Calculated properties

When C6H20CuN10 [P-1] is calculated with r2SCAN+rVV10, the electron effective mass along [011] is 9.1 mₑ and the conduction-band effective mass at 22° from [101] is 34 mₑ.

We ran r2SCAN on Fe6RhPt [P4/mmm] and found that its real permittivity ε′ at 633 nm is -5.3 and its imaginary part of the relative permittivity at 633 nm is 23.

When indium silicide (InSi6) [P-3m1] is calculated with r2SCAN, the crystal density is 3.15 g cm⁻³, the energy relative to competing phases is 14 meV/atom, the cohesive energy of the solid is 4.33 eV per atom and the D(EF) is 0.06 per eV per atom.

We ran r2SCAN on the (301) face of erbium thallium sulfide (Er3TlS) [Pnma] and found that its work function φ is 3.31 eV.

We ran HSE06 on Cl substituting for S (ClS) in TlSbP2S6 [P21] (position 2a, x/a = 0.33, y/b = 0.42, z/c = 0.0) and found that its (+/−) CTL above the VBM is 1.58 eV and its (+/−) CTL below the CBM is 1.06 eV.

We ran r2SCAN+rVV10 with HSE06 band edges on PdS2 on MoTeSe (remark: this method failed a lab check: barrier for holes) and found that its valence band discontinuity ΔEv (positive if higher in MoTeSe) is 0.452 eV.

When intermetallic CrPt12Sn3 [P4/mmm] is calculated with SevenNet-l3i5 (machine-learned potential), the average volume per atom is 16.4 Å³ per atom.

We ran r2SCAN on intermetallic RaHg5 [P6/mmm] and found that its unscreened free-carrier plasma energy ħω_p is 4.59 eV, its minimum Drude plasma frequency over polarization directions is 3.62 eV, its energy of the lowest plasmon mode is 6.52 eV, its LSPR quality factor −ε′/ε″ (λ = 633 nm) is 0.07, its solar absorptance of an opaque sample is 38 % and its visible light transmission (VLT) through a 10 nm film is 34 %.

We ran r2SCAN+U on sodium lithium nickel chloride (Na2LiNiCl6) [P1] and found that its conduction-band effective mass is 9.60 mₑ.

When Zn2SeF2 [P-4m2] is calculated with r2SCAN+rVV10, the crystal density is 4.08 g cm⁻³ and the cohesive energy of the solid is 3.17 eV per atom.

We ran r2SCAN on intermetallic Ti3Rh3Ga2 [R3m] and found that its stiffness coefficient c11 is 318 GPa, its stiffness coefficient c12 is 126 GPa, its stiffness coefficient c13 is 113 GPa, its stiffness coefficient c33 is 315 GPa, its stiffness coefficient c44 is 83.4 GPa and its stiffness coefficient c14 is -17.7 GPa.

We ran r2SCAN on TiPtZn2 [F-43m] and found that its B0 is 162 GPa.

When Be substituting for Ga neighboring antisite Ga on the Sb sublattice (BeGa–GaSb) in zinc-blende GaSb [F-43m] is calculated with r2SCAN, the (−/3−) CTL above the VBM is 0.46 eV.

When amorphous 58SiO2·42CaO is calculated with r2SCAN+rVV10 (remark: a learned potential made the glass), the average Born effective charge of Ca is 2.35 e, the average Born effective charge of O is -1.76 e and the average Born effective charge of Si is 3.09 e.

We ran r2SCAN on intermetallic Ti6MoFe5 [Immm] and found that its worst-axis ρ0λ is 12.3 ×10⁻¹⁶ Ω m² and its current spin polarization is -26 %.

We ran r2SCAN+U on CaFeCmHfO6 [F-43m] and found that its Fe–O nearest-neighbor distance is 1.96 Å, its Hf–O nearest-neighbor distance is 2.02 Å, its Ca–O nearest-neighbor distance is 2.82 Å and its closest curium–oxygen separation is 2.82 Å.